Calculated properties

crystal, symmetry, system, method, remark, result
V3Se4, P63/m, -, r2SCAN, -, energy above hull (E_hull) 51 meV per atom; cohesive energy Ec 4.44 eV per atom; DOS at EF 0.23 per eV per atom; γ_bare 3.78 mJ/(mol K²); ρ 5.19 g/cc
LiSr4Ag3, Pmm2, -, r2SCAN, -, energy above hull (E_hull) 9 meV per atom; cohesive energy Ec 2.38 eV per atom; DOS at EF 0.63 per eV per atom; γ_bare 11.84 mJ/(mol K²); ρ 4.30 g/cc
KGe3As3, Pnma, -, r2SCAN+rVV10, -, 50 K vibrational entropy 33.6 J/(mol K); 100 K vibrational entropy 93.1 J/(mol K); 200 K vibrational entropy 187.6 J/(mol K); 298 K vibrational entropy 252.0 J/(mol K); 600 K vibrational entropy 370.3 J/(mol K); 1000 K vibrational entropy 458.5 J/(mol K)
Y5In2Te2, Cmce, -, r2SCAN+rVV10, -, energy above hull (E_hull) 0.0 meV per atom; cohesive energy Ec 4.61 eV per atom; DOS at EF 0.41 per eV per atom; γ_bare 8.73 mJ/(mol K²); ρ 6.08 g/cc; SOC-corrected formation energy -1.047 eV per atom
La6In2NF, Fm-3m, -, r2SCAN+rVV10, -, energy above hull (E_hull) 4 meV per atom; cohesive energy Ec 4.93 eV per atom; DOS at EF 0.58 per eV per atom; γ_bare 13.7 mJ/(mol K²); ρ 6.83 g/cc
Pt5Cu2In, Pbam, -, r2SCAN, -, energy above hull (E_hull) 45 meV per atom; cohesive energy Ec 5.09 eV per atom; DOS at EF 0.52 per eV per atom; γ_bare 9.84 mJ/(mol K²); ρ 16.9 g/cc; SOC-corrected formation energy -0.241 eV per atom
TiNbC2, I4_1/amd, -, "r2SCAN, quasi-harmonic to first order, at constant pressure, with the electrons' part, if any", -, Cp(300 K) from r2SCAN 73.6 J/(mol K)
MoCuFeAl, P4mm, -, PBEsol+DMFT, -, Sommerfeld parameter γ 7.188 mJ/(mol K²)
BaSrNi2Zn2Ge4, C222, -, PBEsol+DMFT, -, Sommerfeld parameter γ 13.66 mJ/(mol K²)
Ta2Nb7, C2/m, -, r2SCAN, -, energy above hull (E_hull) 3 meV per atom; cohesive energy Ec 6.77 eV per atom; DOS at EF 1.34 per eV per atom; γ_bare 28.35 mJ/(mol K²); ρ 10.36 g/cc; SOC-corrected formation energy -0.002 eV per atom
SrCa2Sb2, P-3m1, -, r2SCAN+rVV10, -, 50 K vibrational entropy 31.0 J/(mol K); 100 K vibrational entropy 83.5 J/(mol K); 200 K vibrational entropy 158.0 J/(mol K); 298 K vibrational entropy 205.0 J/(mol K); 600 K vibrational entropy 290.5 J/(mol K); 1000 K vibrational entropy 354.0 J/(mol K)
BaSrBiO4, I4mm, -, r2SCAN, -, energy above hull (E_hull) 88 meV per atom; cohesive energy Ec 4.69 eV per atom; DOS at EF 0.10 per eV per atom; γ_bare 1.68 mJ/(mol K²); ρ 6.70 g/cc; SOC-corrected formation energy -2.127 eV per atom
Hg3Se2Cl2, I2_13, -, r2SCAN+rVV10, -, 50 K vibrational entropy 78.4 J/(mol K); 100 K vibrational entropy 158.2 J/(mol K); 200 K vibrational entropy 263.9 J/(mol K); 298 K vibrational entropy 330.4 J/(mol K); 600 K vibrational entropy 450.8 J/(mol K); 1000 K vibrational entropy 539.7 J/(mol K)
Sr2Au5Ge, I4mm, -, r2SCAN, -, energy above hull (E_hull) 99 meV per atom; cohesive energy Ec 3.62 eV per atom; DOS at EF 0.26 per eV per atom; γ_bare 4.88 mJ/(mol K²); ρ 10.06 g/cc; SOC-corrected formation energy -0.541 eV per atom
LaFeRuP2, I-4m2, -, r2SCAN, -, energy above hull (E_hull) 59 meV per atom; cohesive energy Ec 5.31 eV per atom; DOS at EF 0.71 per eV per atom; γ_bare 8.35 mJ/(mol K²); ρ 7.00 g/cc
CrUSe3, Pnma, -, r2SCAN, -, "CV,m at 50 K 48.5 J/(mol K); CV,m at 100 K 91.0 J/(mol K); CV,m at 200 K 114.5 J/(mol K); CV,m at 298 K 120.0 J/(mol K); CV,m at 600 K 123.5 J/(mol K); CV,m at 1000 K 124.5 J/(mol K)"
VSi, P2_13, -, PBEsol+DMFT, -, Sommerfeld parameter γ 2.754 mJ/(mol K²)
Nb2NiAl3, P6_3/mmc, -, r2SCAN, -, energy above hull (E_hull) 0.0 meV per atom; cohesive energy Ec 5.29 eV per atom; DOS at EF 0.27 per eV per atom; γ_bare 3.84 mJ/(mol K²); ρ 6.09 g/cc
CaMn3Ga4O12, Im-3, -, r2SCAN+U, -, energy above hull (E_hull) 97 meV per atom; DOS at EF 0.30 per eV per atom; γ_bare 14.2 mJ/(mol K²); ρ 5.62 g/cc
GaAl2Ge, R3m, -, r2SCAN, -, energy above hull (E_hull) 112 meV per atom; cohesive energy Ec 3.36 eV per atom; DOS at EF 0.23 per eV per atom; γ_bare 2.12 mJ/(mol K²); ρ 4.32 g/cc
CaPd6As4, P-6m2, -, r2SCAN, -, energy above hull (E_hull) 31 meV per atom; cohesive energy Ec 4.03 eV per atom; DOS at EF 0.53 per eV per atom; γ_bare 13.6 mJ/(mol K²); ρ 8.74 g/cc
FrPtSb, P2_1/c, -, r2SCAN+rVV10, -, energy above hull (E_hull) 0.0 meV per atom; DOS at EF 0.25 per eV per atom; γ_bare 1.80 mJ/(mol K²); ρ 8.56 g/cc; SOC-corrected formation energy -0.503 eV per atom
SiBZnOx glass (Si:B:Zn = 63:25:12), -, -, r2SCAN+rVV10, a learned potential made the glass; the cells have voids, vibrational contribution to the entropy at room temperature 1.82 k_B per atom; zero-point energy (ZPE) 107 meV per atom
Co2Pt, I4/mmm, -, r2SCAN, -, energy above hull (E_hull) 69 meV per atom; cohesive energy Ec 5.10 eV per atom; DOS at EF 0.76 per eV per atom; γ_bare 5.40 mJ/(mol K²); ρ 13.92 g/cc; SOC-corrected formation energy -0.049 eV per atom
ordered Mg0.5Hg0.5Te, P-4m2, -, r2SCAN, -, overall Grueneisen parameter (T = 300 K) 0.603; Cp(300 K) 48.14 J/(mol K); third-law entropy at 298.15 K 91.82 J/(mol K)
"Ge–Si–Se glass (44 at.% Ge, 23 at.% Si and 33 at.% Se)", -, -, r2SCAN+rVV10, a learned potential made the glass, vibrational contribution to the entropy at room temperature 4.03 k_B per atom; zero-point energy (ZPE) 36.5 meV per atom
YRhGa4, Pmma, -, r2SCAN, -, energy above hull (E_hull) 90 meV per atom; cohesive energy Ec 4.13 eV per atom; DOS at EF 0.32 per eV per atom; γ_bare 4.56 mJ/(mol K²); ρ 7.36 g/cc
CsRb2RhO4, I-4m2, uniaxial strain ∥ [001]: -2%, PBEsol+DMFT, -, Sommerfeld parameter γ 15.768 mJ/(mol K²)
SrCuIn4, Cmcm, -, r2SCAN, -, energy above hull (E_hull) 7 meV per atom; cohesive energy Ec 2.89 eV per atom; DOS at EF 0.29 per eV per atom; γ_bare 4.14 mJ/(mol K²); ρ 6.95 g/cc
BaAg2Si2, P4/nmm, -, r2SCAN, -, energy above hull (E_hull) 154 meV per atom; cohesive energy Ec 3.58 eV per atom; DOS at EF 0.43 per eV per atom; γ_bare 5.05 mJ/(mol K²); ρ 6.19 g/cc
HfAlOx glass (Hf:Al = 85:15), -, -, r2SCAN+rVV10, a learned potential made the glass, vibrational contribution to the entropy at room temperature 2.33 k_B per atom; zero-point energy (ZPE) 70.6 meV per atom
BiO2, I4/m, -, r2SCAN, -, energy above hull (E_hull) 198 meV per atom; cohesive energy Ec 3.56 eV per atom; DOS at EF 0.42 per eV per atom; γ_bare 1.19 ×10⁻⁴ k_B/K per atom; ρ 6.72 g/cc; SOC-corrected formation energy -0.740 eV per atom